DFT results

According to LAK, CsRbMgCrH6 [P3m1, trigonal] (remark: another spin order may be lower) has a magnetic moment per formula unit of 2.0 μB.